{"formula": "SmPd2Si", "sg": "Pnma", "case": "(101) surface", "xc": "the study of a molecule's splitting in DFT (r2SCAN, on a path from the gas that only a learned potential relaxed)", "remark": "on (101)", "r²SCAN barrier height E_b for dissociative chemisorption of gaseous H2S [eV]": 0.00}